Simulation summary

At the r2SCAN level, Os1 V7 (space group I4/mmm) (remark: the magnetic order is undecided) shows a largest atomic magnetic moment of 0.47 μ_B, a magnetization of 0.00 T, a magnitude of the spin polarization at the Fermi level of 0.00 % and an energy advantage of parallel spin alignment over the best alternative arrangement of -3 meV per magnetic atom.

At the r2SCAN level, LiPbNdIrO6 (space group Pc) (remark: 4f moments left out) shows a largest atomic magnetic moment of 0.95 μ_B, a magnetization of 0.00 T and an energy advantage of parallel spin alignment over the best alternative arrangement of -97 meV per magnetic atom.

According to r2SCAN+U, Gd1 O4 V2 (space group Fddd) has a largest atomic magnetic moment of 6.83 μ_B, a magnetization of 0.00 T and an energy advantage of parallel spin alignment over the best alternative arrangement of -66 meV per magnetic atom.

At the r2SCAN level, Ca1 Mn4 O8 (space group P2$_1$/c) shows a largest atomic magnetic moment of 3.15 μ_B, a magnetization of 0.00 T and an energy advantage of parallel spin alignment over the best alternative arrangement of -33 meV per magnetic atom.

According to r2SCAN+U, Mn6 O33 Sb16 Zn2 (space group P1) has a largest atomic magnetic moment of 4.21 μ_B, a magnetization of 0.00 T and an energy advantage of parallel spin alignment over the best alternative arrangement of -20 meV per magnetic atom.

According to r2SCAN+rVV10, Cr1 Pd1 Se3 (space group R$\bar{3}$) has a largest atomic magnetic moment of 2.87 μ_B, a magnetization of 0.00 T, a magnitude of the spin polarization at the Fermi level of 0.00 % and an energy advantage of parallel spin alignment over the best alternative arrangement of -5.9 meV per magnetic atom.

According to r2SCAN+rVV10, As1 Cr1 F1 Mn1 (space group P2$_1$/m) has a largest atomic magnetic moment of 4.23 μ_B, a magnetization of 0.49 T, a magnitude of the spin polarization at the Fermi level of 23 % and an energy advantage of parallel spin alignment over the best alternative arrangement of -102 meV per magnetic atom.

According to PBEsol, Sc1 Se2 Zr1 (space group P$\bar{6}$m2) has a largest atomic magnetic moment of 0.29 μ_B, a magnetization of 0.00 T, a magnitude of the spin polarization at the Fermi level of 0.00 % and an energy advantage of parallel spin alignment over the best alternative arrangement of -5 meV per magnetic atom.

According to r2SCAN, Cr2 Ge1 Mn1 (space group P4/mmm) has a largest atomic magnetic moment of 3.83 μ_B, a magnetization of 0.71 T and a magnitude of the spin polarization at the Fermi level of 7 %.

At the r2SCAN+U level, Ca8 Fe6 Hg1 O48 Si16 Zn1 (space group C2) (remark: the magnetic order is undecided) shows a largest atomic magnetic moment of 3.49 μ_B, a magnetization of 0.10 T and an energy advantage of parallel spin alignment over the best alternative arrangement of -1 meV per magnetic atom.

At the r2SCAN level, Fe2 Ga3 (space group P$\bar{3}$m1) (remark: the magnetic order is undecided) shows a largest atomic magnetic moment of 2.44 μ_B, a magnetization of 0.00 T, a magnitude of the spin polarization at the Fermi level of 0.00 % and an energy advantage of parallel spin alignment over the best alternative arrangement of -2 meV per magnetic atom.

According to r2SCAN, Fe12 Li2 P7 (space group P$\bar{6}$) (remark: the magnetic order is undecided) has a largest atomic magnetic moment of 2.69 μ_B, a magnetization of 0.00 T, a magnitude of the spin polarization at the Fermi level of 0.00 % and an energy advantage of parallel spin alignment over the best alternative arrangement of -38 meV per magnetic atom.